DFT results

Formula, Space group, Theory, Result
KTaSe3 (potassium tantalum selenide), #186, r2SCAN+rVV10, "interband threshold energy Eib 0.47 eV; solar absorptance αs (opaque) 68 %; luminous transmittance of a 10 nm thick film 34 %; hyperbolic bandwidth 0.00 eV; mean ε2 over 800–2500 nm (interband only, no Drude term) 3.3"
SrMgSn intermetallic, #186, r²SCAN, "interband threshold energy Eib 1.08 eV; solar absorptance αs (opaque) 48 %; luminous transmittance of a 10 nm thick film 15 %; hyperbolic bandwidth 0.00 eV; mean ε2 over 800–2500 nm (interband only, no Drude term) 3.6"
CaSn2P2 (calcium tin phosphide), #166, r2SCAN+rVV10, "interband threshold energy Eib 0.53 eV; solar absorptance αs (opaque) 55 %; luminous transmittance of a 10 nm thick film 28 %; hyperbolic bandwidth 0.00 eV; mean ε2 over 800–2500 nm (interband only, no Drude term) 6.8"
NaCl-type silver fluoride, -, r²SCAN, "interband threshold energy Eib 1.65 eV; solar absorptance αs (opaque) 86 %; luminous transmittance of a 10 nm thick film 80 %; mean ε2 over 800–2500 nm (interband only, no Drude term) 0.04"
PaRbPo3, #194, r2SCAN+rVV10, "interband threshold energy Eib 0.46 eV; solar absorptance αs (opaque) 68 %; luminous transmittance of a 10 nm thick film 56 %; hyperbolic bandwidth 0.00 eV; mean ε2 over 800–2500 nm (interband only, no Drude term) 5.3"
HfFe4P12 (hafnium iron phosphide), #204, r²SCAN, "interband threshold energy Eib 0.82 eV; solar absorptance αs (opaque) 52 %; luminous transmittance of a 10 nm thick film 25 %; mean ε2 over 800–2500 nm (interband only, no Drude term) 12"